Simulation summary

C<sub>34</sub>H<sub>26</sub>F<sub>2</sub>N<sub>10</sub>O<sub>4</sub>Pd (P-1) was studied in r²SCAN+rVV10, where its volume of the unit cell equals 768.5 Å³, its number of atoms in the cell equals 77 and its volume per atom equals 9.980 Å³.
Within PET-OMat-S (machine-learned potential), NbBGe<sub>2</sub> (P3m1) is found to have a unit-cell volume (Z = 1) of 69.80 Å³ and a volume per atom of 17.45 Å³.
Within r²SCAN, In<sub>2</sub>TiF<sub>6</sub> (P6<sub>3</sub>mc) is found to have a volume of the conventional unit cell (Z = 2) of 311.2 Å³.
CdZnSiTe<sub>4</sub> (I-4) was studied in r²SCANh, where its volume of the conventional unit cell (Z = 2) equals 441.3 Å³.
Within PET-MAD-S 1.6 (machine-learned potential), AgCu<sub>2</sub>AuSn<sub>2</sub> (I4mm) is found to have a unit-cell volume (12 atoms) of 219.5 Å³.
Within r²SCAN, NbCrH7 (C2/c) is found to have a unit cell volume of 333.4 Å³, a number of atoms in the cell of 36 and a volume per atom of 9.260 Å³.
Cu<sub>2</sub>Sn<sub>2</sub>As<sub>3</sub>Sb (C2) was studied in r²SCAN, where its cell volume equals 401.6 Å³, its number of formula units Z equals 2 and its volume per atom equals 25.10 Å³.
Within MACE-MPA-0 (machine-learned potential), MgZn<sub>3</sub>O<sub>4</sub> (P3m1) is found to have a unit cell volume of 98.79 Å³ and a number of formula units Z of 1.
Within r²SCAN, CrMnS<sub>2</sub> (P4/mmm) (remark: doubtful) is found to have a unit cell volume (Z = 1) of 68.34 Å³.
Within r²SCAN, Na3ClF2 (P-3m1) is found to have a volume of the conventional unit cell (Z = 1) of 91.00 Å³.
ZrTi<sub>3</sub>Si<sub>4</sub> (Pm) was studied in r²SCAN+SOC, where its volume of the conventional unit cell equals 124.2 Å³, its number of formula units Z equals 1 and its volume per atom equals 15.53 Å³.
Na2SbO(PO4) (P4/nmm) was studied in r²SCAN, where its volume of the conventional unit cell (Z = 2) equals 255.1 Å³.
Within GGA-PBEsol, RuCoNi (P3m1) is found to have a unit cell volume of 69.74 Å³ and a number of formula units Z of 2.
Within PBE+U, BaCuVF7 (C2) is found to have a unit cell volume (Z = 4) of 556.0 Å³.
Within HSE, potassium metagallate (KGaO<sub>2</sub>) (I-42d) is found to have a unit cell volume of 244.6 Å³ and a number of atoms in the cell of 16.
Within r²SCAN, Nb<sub>2</sub>Fe<sub>3</sub>Ga (P6<sub>3</sub>/mmc) is found to have a cell volume V (Z = 2) of 166.8 Å³.
delafossite AgInO2 (R-3m) was studied in SevenNet-l3i5+D3(BJ) (machine-learned potential), where its unit cell volume (hexagonal axes) equals 181.0 Å³ and its number of formula units Z equals 3.
BaMg<sub>2</sub>Sb<sub>2</sub> (I4/mmm) was studied in r²SCAN+rVV10, where its unit cell volume equals 304.8 Å³ and its number of formula units Z equals 2.
Within GGA-PBEsol, Pd<sub>2</sub>CuAl (I4/mmm) is found to have a unit cell volume of 107.2 Å³, a number of formula units Z of 2 and a volume per atom of 13.40 Å³.
Ca2CdWO6 (R3) was studied in B1WC, where its unit cell volume (hexagonal axes, 30 atoms) equals 388.3 Å³.
Lu<sub>2</sub>PbI<sub>2</sub> (R-3m) was studied in r²SCAN+D3(BJ), where its unit-cell volume (hexagonal axes) equals 507.4 Å³ and its number of formula units Z equals 3.
CmSbSe (P4/nmm) was studied in r²SCAN+rVV10, where its unit cell volume (6 atoms) equals 155.7 Å³.
PbSn<sub>2</sub>S<sub>2</sub>Se (Cmc2<sub>1</sub>) was studied in GGA-PBEsol, where its unit-cell volume equals 621.6 Å³, its number of formula units Z equals 4 and its volume per atom equals 25.90 Å³.
TiGe (P63/mmc) was studied in GGA-PBE, where its conventional cell volume (Z = 2) equals 86.79 Å³.
Within GGA-PBE, NaCuClBr (R3m) (remark: doubtful) is found to have a unit cell volume (hexagonal axes, 12 atoms) of 271.3 Å³ and a volume per atom of 22.61 Å³.
CsRb<sub>2</sub>InBr<sub>3</sub>Cl (Pm) was studied in r²SCAN, where its cell volume (8 atoms) equals 327.7 Å³.
TaW<sub>7</sub> (Im-3m) was studied in GGA-PBE, where its conventional cell volume equals 262.1 Å³ and its number of atoms in the cell equals 16.
TiSi<sub>4</sub>C<sub>5</sub> (R3m) was studied in GGA-PBE, where its cell volume V (hexagonal axes) equals 330.5 Å³ and its number of atoms in the cell equals 30.
Within GFN1-xTB (tight binding), C7Sn (Cm) (remark: doubtful: it relaxed to a cell whose proportions differ from the given one's by over 8%) is found to have a volume of the unit cell of 145.1 Å³ and a number of formula units Z of 2.
Hf<sub>3</sub>TaC<sub>4</sub> (R-3m) was studied in r²SCAN, where its volume of the unit cell (hexagonal axes) equals 290.4 Å³ and its number of atoms in the cell equals 24.
ordered Mg<sub>0.75</sub>Zn<sub>0.25</sub>O (P-43m) was studied in SevenNet-0 (machine-learned potential), where its unit-cell volume (8 atoms) equals 98.78 Å³.
Hf2ZrGeS8 (Cmmm) was studied in GGA-PBEsol, where its unit cell volume (24 atoms) equals 517.4 Å³ and its volume per atom equals 21.56 Å³.